## SrMg₂Au₂Ga₂ [R3̄m]
DFT-r2SCAN results
unit-cell volume (hexagonal axes): 459.5 Å³
number of formula units Z: 3
volume per atom: 21.88 Å³

## SrCaSi2N4 [I-4]
DFT-r2SCAN results
unit-cell volume: 201.4 Å³
number of formula units Z: 2

## CuInHfO₄ [Imma]
DFT (LDA) results
remark: doubtful: a reported test of magnetic order or of stability may not show what is said of it
unit-cell volume: 326.6 Å³
number of atoms in the cell: 28

## SrCa₃Ti₄O₁₂ [Pm]
DFT-r2SCAN results
unit-cell volume: 227.6 Å³
number of formula units Z: 1